First-principles data

Crystal	Symmetry	Functional	Result
MgVP4O12	#15	r2SCAN+U shifted to the HSE06 gap	n(589 nm) nearly ⊥ bc 1.61; RI at 589 nm (along b) 1.62; principal refractive index at 589 nm (axis inclined 7° to c) 1.64
Ca2Pt7Si12	#147	r2SCAN	Ca 3d partial density of states at the Fermi level per eV per Ca atom 0.17; Pt 5d partial density of states at the Fermi level per eV per Pt atom 0.15; Si 3p partial density of states at the Fermi level per eV per Si atom 0.24
VNi2Ir8	C2/m	r2SCAN	bare Drude plasma energy 4.08 eV; lowest principal unscreened plasma frequency 3.92 eV; LSPR quality factor −ε′/ε″ (λ = 633 nm) 0.53; αs (opaque sample) 24 %; visible light transmittance of a 10 nm film 9 %; width of the hyperbolic region 0.00 eV
Zr3Co8Pt	#160	r2SCAN	bulk modulus K 176 GPa